DFT results

Ni₆GaGe₂ (space group #189) was studied in r2SCAN, where its bulk modulus equals 189 GPa. Within PBEsol, Si(111) with mixed As/OH/Sb termination (1/3 ML each) under +1.4% strain is found to have a grafting energy E_graft of -0.559 eV per site. Within r2SCAN, MnScN2 (space group I41/amd) is found to have a net magnetization of 0.00 μ_B/atom. Within PBEsol+SOC, Zr₃CN₂ (space group #164) is found to have a cell volume per atom of 12.1 Å³/atom. A 2D sheet of 24H-CdI₂ (N = 2 layers) was studied in PBE+D3(BJ), where its cleaving energy equals 0.22 J m-2. Within HSE06, KNaPb2Se3 (space group Cc) is found to have a calculated band gap of 1.84 eV. When C (cubic, Fd-3m) at ambient pressure is measured, the C44 is 576 GPa (single crystal). When C (diamond, Fd-3m) at ambient pressure is measured, the shear modulus is 535 GPa (Voigt-Reuss-Hill average), the Young's modulus is 1000 GPa (type IIa), the C11 is 1079.2 GPa (single crystal, 13C isotope (99.2%)) and the C12 is 125.2 GPa. Within PBE, C (space group Fd-3m) (at 4 GPa) is found to have a G_H of 528.8 GPa, an E_VRH of 1139 GPa, a single-crystal elastic constant C11 of 1073 GPa, a single-crystal elastic constant C12 of 135.8 GPa and a single-crystal elastic constant C44 of 573.4 GPa. Within r2SCAN+U, Li₄Co₃O₈ (space group #213) is found to have a calculated density of 4.27 g cm⁻³. VMoN₂ (space group #194) was studied in r2SCAN, where its formation energy from the elements equals -0.91 eV/atom. Within MS2, HfGeO4 (space group Cmmm) is found to have a hole eff. mass (directional harmonic avg.) of 1.683 m0. Measurements on TlSn2I5 (I4/mcm) find a density of 6.1 g/cm³. Within r2SCAN+rVV10, TlSn₂I₅ (space group #140) is found to have a calculated density of 6.06 g cm⁻³, an E_hull (compound itself excluded from the hull) of 4 meV atom⁻¹ and a cohesive energy of 2.64 eV/atom. Within PBEsol, NbRuRhGa (space group #99) is found to have an electronic density of states near the Fermi level (within about 0.2 eV) of 0.675 states/eV per atom, an average electron speed at the Fermi level of 3.911 10⁵ m/s, a G_H of 77.82 GPa, an E_VRH of 210.0 GPa, a single-crystal elastic constant C11 of 313.9 GPa and a single-crystal elastic constant C12 of 171.0 GPa. A 2D sheet of 1T-HfSe₂ (space group #164) (N = 2 layers) was studied in PBE+D3(BJ), where its cleaving energy equals 0.45 J m-2. Sr₇Fe₂O₁₀ (space group #166) was studied in r2SCAN+U, where its highest magnetic moment on any atom equals 3.69 μ_B, its μ_0M_s equals 0.00 T and its energy gain of the FM state over the most stable alternative spin configuration equals -89 meV per magnetic atom. SrTiF₆ (space group #166) was studied in PBEsol, where its calculated density equals 4.03 g cm⁻³. Within r2SCAN, Pb₂Sn (space group #164) is found to have a net magnetization of 0.00 μ_B/atom. Within r2SCAN, Ga-doped 4H-SiC (10^20.6 cm⁻³) grown at 2200 °C with an anion share of 1 is found to have a log10 of the p-type carrier density in 1/cm³ of 20.60 and a dopant chemical potential relative to saturation of 0.531 eV. A sheet of Cu2WS2Se2 (space group Cmm2) (1 layer) was studied in PBE+D3(BJ), where its average nearest-neighbour interatomic distance equals 2.299 Å, its z_max − z_min of the atomic positions equals 2.741 Å, its length of lattice vector a equals 7.595 Å and its unit-cell edge length b equals 7.862 Å. Within r2SCAN, CoS (space group #166) is found to have a net magnetization of 0.00 μ_B/atom. Within r2SCAN+rVV10, La₃CO₂I₃ (space group #12) is found to have a calculated density of 5.84 g cm⁻³ and a cohesive energy of 5.76 eV/atom. Experiment gives Li2MoO4 (R-3) a density of 3.03 g/cm³ (single crystal). Li2MoO4 (space group I4/mmm) was studied in r2SCAN, where its calculated density equals 2.46 g cm⁻³, its E_hull (compound itself excluded from the hull) equals 162 meV atom⁻¹ and its cohesive energy equals 5.04 eV/atom. K₃Cu₃Bi₂ (space group #166) was studied in r2SCAN+rVV10, where its calculated density equals 5.33 g cm⁻³, its E_hull (compound itself excluded from the hull) equals 155 meV atom⁻¹ and its cohesive energy equals 2.68 eV/atom. Within PBE+D3(BJ), BaCl₂ (space group #225) (same cell size and shape as SrCl₂) is found to have a calculated lowest direct bandgap of 5.707 eV. LiBa₄N₂F₃ (space group #12) was studied in HSE06, where its calculated minimum direct energy gap equals 2.44 eV.